Calculated properties

compound	symmetry	method	remark	heat of formation [eV/atom]	experiment
scheelite-type calcium molybdenum oxide	-	PBEsol	-	-2.6	formation enthalpy = -1546.8 kJ/mol (298 K)
Ba4Li3AgAs4	Imm2	LDA	doubtful: it includes the strain energy of another functional's geometry	-1.0	-